{"compound": "Ba3Se2S", "space_group": "P-3m1", "method": "r²SCAN+rVV10", "cell volume (Z = 1) [Å³]": 209.3}
{"compound": "lithium silver phosphide Li₂AgP", "space_group": "Cmcm", "method": "PBE", "cell volume [Å³]": 269.7, "number of atoms in the cell": 16}
{"compound": "intermetallic BaIrGa₂", "space_group": "R3̄m", "method": "PET-OMat-S (machine-learned potential)", "cell volume (hexagonal axes) [Å³]": 290.1, "number of formula units Z": 3}
{"compound": "hafnium nickel silicide HfNiSi₄", "space_group": "C2/m", "method": "PBE", "cell volume (Z = 2) [Å³]": 187.8}
{"compound": "L-Mg₂NF", "method": "PET-OMAD-S (machine-learned potential)", "cell volume (Z = 4) [Å³]": 176.0}
{"compound": "manganese palladium rhodium selenide MnPdRhSe₄", "space_group": "Cm", "method": "r2SCAN", "cell volume (Z = 2) [Å³]": 279.2, "volume per atom [Å³]": 19.94}
{"compound": "ordered W₀.₂₅Mo₀.₇₅S₂", "space_group": "P6̄m2", "method": "GFN1-xTB (tight binding)", "remark": "doubtful: it relaxed to a cell whose proportions differ from the given one's by over 8%", "cell volume [Å³]": 210.7, "number of atoms in the cell": 12}
{"compound": "tin telluride SnTe", "space_group": "P6₃mc", "method": "r²SCAN+rVV10", "cell volume [Å³]": 160.6, "number of formula units Z": 2}
{"compound": "thallium fluoride TlF", "space_group": "Fm3̄m", "method": "r2SCAN", "cell volume (8 atoms) [Å³]": 172.5}
{"compound": "intermetallic Nb₈Ir", "space_group": "I4/mmm", "method": "MACE-MPA-0 (machine-learned potential)", "cell volume [Å³]": 317.4, "number of atoms in the cell": 18}
{"compound": "intermetallic Mn₉Pd₁₀Pb", "space_group": "P4/mmm", "method": "r2SCAN", "cell volume (20 atoms) [Å³]": 305.0, "volume per atom [Å³]": 15.25}
{"compound": "Y2Ge", "space_group": "Pnma", "method": "r2SCAN", "cell volume [Å³]": 311.8, "number of atoms in the cell": 12}
{"compound": "α-PbO2-type SnO₂", "method": "rigid-ion Morse (force field)", "cell volume [Å³]": 142.2, "number of formula units Z": 4}
{"compound": "lithium vanadium fluoride LiVF₃", "space_group": "R3̄m", "method": "r2SCAN", "cell volume (hexagonal axes, 15 atoms) [Å³]": 142.1, "volume per atom [Å³]": 9.470}
{"compound": "rock-salt CaSe", "space_group": "Fm-3m", "method": "PET-OMat-S (machine-learned potential)", "cell volume (Z = 4) [Å³]": 212.6, "volume per atom [Å³]": 26.57}
{"compound": "intermetallic PtAg", "space_group": "Pm3̄m", "method": "EAM (force field)", "cell volume [Å³]": 31.92, "number of formula units Z": 1}
{"compound": "NbPt8", "space_group": "I4/mmm", "method": "r2SCAN", "cell volume [Å³]": 278.3, "number of atoms in the cell": 18}
{"compound": "BaSrAl₂Ga₂O₈", "space_group": "P3̄", "method": "PET-MAD-S 1.6 (machine-learned potential)", "cell volume [Å³]": 196.3, "number of formula units Z": 1}
{"compound": "Bi₂InSe₄Cl", "space_group": "C2/m", "method": "r²SCAN+rVV10", "cell volume [Å³]": 418.4, "number of formula units Z": 2}
{"compound": "intermetallic AuAg₄In", "space_group": "P2/m", "method": "MACE-MPA-0 (machine-learned potential)", "cell volume (Z = 1) [Å³]": 112.1}
{"compound": "intermetallic EuHgPb", "space_group": "P6₃mc", "method": "HSE06", "cell volume [Å³]": 178.7, "number of formula units Z": 2}
{"compound": "beta-cristobalite-type GeO2", "space_group": "I-42d", "method": "MACE-MPA-0 (machine-learned potential)", "cell volume [Å³]": 205.2, "number of atoms in the cell": 12}
{"compound": "cubic perovskite BaGeO3", "space_group": "Pm-3m", "method": "MACE-MPA-0 (machine-learned potential)", "cell volume (Z = 1) [Å³]": 62.95, "volume per atom [Å³]": 12.59}
{"compound": "lead mercury sulfide Pb₄HgS₅", "space_group": "R3̄m", "method": "HSE06", "cell volume (hexagonal axes, 30 atoms) [Å³]": 758.2}
{"compound": "barium iridium chloride BaIrCl₆", "space_group": "R3̄m", "method": "r2SCAN", "cell volume (hexagonal axes) [Å³]": 615.9, "number of atoms in the cell": 24}
{"compound": "rubidium ruthenium chloride RbRuCl₆", "space_group": "C2/c", "method": "r²SCAN+rVV10", "cell volume (32 atoms) [Å³]": 810.9}
{"compound": "BeCu₂BrCl₃", "space_group": "Cm", "method": "r2SCAN", "cell volume (14 atoms) [Å³]": 294.1, "volume per atom [Å³]": 21.01}
{"compound": "hafnium gold nitride Hf₃AuN", "space_group": "Pm3̄m", "method": "PET-OMat-S (machine-learned potential)", "cell volume (5 atoms) [Å³]": 85.25}
{"compound": "Ag2CdSiS2Se2", "space_group": "C2", "method": "PBEsol", "cell volume [Å³]": 370.3, "number of formula units Z": 2}
{"compound": "Zn3In2Se6", "space_group": "R3", "method": "PBEsol", "cell volume (hexagonal axes) [Å³]": 821.7, "number of atoms in the cell": 33, "volume per atom [Å³]": 24.90}
{"compound": "BaPbUCoO₆", "space_group": "P4/nmm", "method": "r2SCAN", "cell volume [Å³]": 297.8, "number of formula units Z": 2}
{"compound": "Cs₂Rb₂AuI₂Cl", "space_group": "P2/m", "method": "PBEsol", "cell volume [Å³]": 368.9, "number of formula units Z": 1}